DFT results

According to PBEsol+DMFT, rock-salt columbium carbide (NbC) (-0.8% biaxial strain parallel to (110)) has an electronic specific-heat coefficient γ of 1.784 mJ/(mol K²). In the lab, unstrained NbC (Fm-3m) shows a Sommerfeld coefficient of 2.6 mJ/(mol K²) (low-temperature specific heat).
According to PBEsol+DMFT, VB3 (C2/m, monoclinic) has an electronic specific-heat coefficient γ of 2.208 mJ/(mol K²).
At the PBEsol+DMFT level, AlRh2W (I4/mmm, tetragonal) shows an electronic specific-heat coefficient γ of 11.644 mJ/(mol K²).
At the PBEsol+DMFT level, a film, in (100) orientation, of Mn2YGeSi (approx. thickness 8 Å, Re instead of the outermost Mn) shows an electronic specific-heat coefficient γ of 13.565 mJ/(mol K²).
According to PBEsol+DMFT, WNbS2Se2 (Amm2) has an electronic specific-heat coefficient γ of 7.968 mJ/(mol K²).
At the PBEsol+DMFT level, Nb2BiKO6 (P4mm, tetragonal) shows an electronic specific-heat coefficient γ of 13.91 mJ/(mol K²).
At the PBEsol+DMFT level, Mo2TiWO8 (Cm, monoclinic) shows an electronic specific-heat coefficient γ of 27.55 mJ/(mol K²).
According to PBEsol+DMFT, FeCoSi (Pnma) (-1.2% biaxial strain in the (010) plane) has an electronic specific-heat coefficient γ of 17.403 mJ/(mol K²).
According to PBEsol+DMFT, Pd3Rh2 (R-3m, rhombohedral) (uniaxial strain ∥ [1-100]: -0.8%) has an electronic specific-heat coefficient γ of 22.890 mJ/(mol K²).
According to PBEsol+DMFT, Ru2BaO6 (Pbam, orthorhombic) has an electronic specific-heat coefficient γ of 19.449 mJ/(mol K²).
At the PBEsol+DMFT level, AlCoRuHf (F-43m, cubic) shows an electronic specific-heat coefficient γ of 0.664 mJ/(mol K²).
According to PBEsol+DMFT, In2Pd4Ti3 (P-3m1, trigonal) has an electronic specific-heat coefficient γ of 26.919 mJ/(mol K²).
According to PBEsol+DMFT, Rh5Ni4 (I4/mmm) has an electronic specific-heat coefficient γ of 64.764 mJ/(mol K²).
At the PBEsol+DMFT level, PdPt7 (Fm-3m, cubic) (+0.75% biaxial strain parallel to (001)) shows an electronic specific-heat coefficient γ of 35.376 mJ/(mol K²).
At the PBEsol+DMFT level, Au2Nb (I4/mmm, tetragonal) shows an electronic specific-heat coefficient γ of 5.013 mJ/(mol K²).
At the PBEsol+DMFT level, Zn2SbTi3O8 (R-3m, rhombohedral) (+1% biaxial strain parallel to (10-10)) shows an electronic specific-heat coefficient γ of 21.80 mJ/(mol K²).
At the PBEsol+DMFT level, VSiP (P4/nmm, tetragonal) (with the lattice vectors of TaSiP) shows an electronic specific-heat coefficient γ of 2.730 mJ/(mol K²).
According to PBEsol+DMFT, NiAs-type NbS (P63/mmc) has an electronic specific-heat coefficient γ of 3.630 mJ/(mol K²).
At the PBEsol+DMFT level, a (100)-oriented VTiAs surface (P4/nmm, tetragonal) (slab thickness = 8.9 Å) shows an electronic specific-heat coefficient γ of 7.977 mJ/(mol K²).
According to PBEsol+DMFT, a (11-20)-oriented InNbS2 surface (P-6m2, hexagonal) (slab thickness = 4.9 Å) has an electronic specific-heat coefficient γ of 3.776 mJ/(mol K²).
According to PBEsol+DMFT, PtMn3 (Pm-3m, cubic) has an electronic specific-heat coefficient γ of 53.96 mJ/(mol K²).
According to PBEsol+DMFT, Al2Ir3Nb (P4/mmm, tetragonal) has an electronic specific-heat coefficient γ of 4.332 mJ/(mol K²).
At the PBEsol+DMFT level, NiAl6 (R-3) shows an electronic specific-heat coefficient γ of 6.671 mJ/(mol K²).
According to PBEsol+DMFT, FeLa3C3 (Cmcm, orthorhombic) has an electronic specific-heat coefficient γ of 14.217 mJ/(mol K²).
According to PBEsol+DMFT, Ag3Au4Pd (I4/mmm, tetragonal) has an electronic specific-heat coefficient γ of 4.840 mJ/(mol K²).
According to PBEsol+DMFT, VTi2Se4Te2 (C2/m) has an electronic specific-heat coefficient γ of 41.589 mJ/(mol K²).
According to PBEsol+DMFT, AlW2Nb (Immm, orthorhombic) has an electronic specific-heat coefficient γ of 8.160 mJ/(mol K²).
According to PBEsol+DMFT, CoMoCr2 (Fm-3m, cubic) has an electronic specific-heat coefficient γ of 63.96 mJ/(mol K²).
At the PBEsol+DMFT level, Co4RuIrSc2C2 (I4/mmm, tetragonal) shows an electronic specific-heat coefficient γ of 32.60 mJ/(mol K²).
At the PBEsol+DMFT level, GaCuZr6Ge (P-6, hexagonal) shows an electronic specific-heat coefficient γ of 24.381 mJ/(mol K²).
At the PBEsol+DMFT level, ZnRhHf2 (Fm-3m, cubic) shows an electronic specific-heat coefficient γ of 10.124 mJ/(mol K²).
At the PBEsol+DMFT level, RuIrCo6 (Pmm2) shows an electronic specific-heat coefficient γ of 99.28 mJ/(mol K²).